Calculated properties

Compound & Space group & Theory & Cell volume (Z = 1) [Å³] \\
\hline
Zr$_{6}$CN$_{2}$ & P-31m & DFT-r2SCAN & 150.4 \\